DFT results

Compound	Space group	Theory	Result
SnSiGe2	Pmc21	MACE-MPA-0 (machine-learned potential)	cell volume 201.1 Å³; number of formula units Z 2; volume per atom 25.13 Å³
NiAs-type nickel bismuthide	-	DFT-r2SCAN	volume of the unit cell 76.99 Å³; number of formula units Z 2
Al4C2Si	R3m	PET-OMat-S (machine-learned potential)	cell volume (hexagonal axes) 294.2 Å³; number of atoms in the cell 21
Cs3BiF6	P21/c	DFT-PBE	unit-cell volume 519.8 Å³; number of atoms in the cell 20
La2MgRh5B2	P4/mbm	DFT-r2SCAN	unit-cell volume (20 atoms) 314.0 Å³
Y3MnSi5	P-62m	DFT-r2SCAN	unit cell volume 172.1 Å³; number of formula units Z 1
BaY2SeS2	C2/m	SevenNet-l3i5 (machine-learned potential)	unit cell volume (24 atoms) 611.2 Å³; volume per atom 25.46 Å³
thallous triiodide	Pnma	DFT-HSE06	unit-cell volume 692.8 Å³; number of atoms in the cell 16
Cd8Se4TeS3	R3m	DFT-PBE	volume of the unit cell (hexagonal axes, 48 atoms) 1395 Å³
MgCd2Se2Te	Cmc21	DFT-PBEsol	cell volume 705.1 Å³; number of atoms in the cell 24
Be	P63/mmc	DFT-PBEsol	cell volume V (2 atoms) 15.71 Å³; volume per atom 7.854 Å³
Nb6C3P2SI	R3m	r2SCAN+D3	cell volume V (hexagonal axes, 39 atoms) 589.7 Å³
Cd3Ag3Al2	P-62m	DFT-PBEsol	volume of the unit cell (Z = 1) 152.4 Å³
K2TlSbBr6	Fm-3m	DFT-PBEsol	unit cell volume (Z = 4) 1556 Å³
CuZn2InTe2Se2	C2	r2SCAN+rVV10	volume of the conventional unit cell (16 atoms) 416.8 Å³; volume per atom 26.05 Å³
Cu2HgSiSeS2Te	Cm	DFT-PBEsol	unit cell volume (16 atoms) 345.5 Å³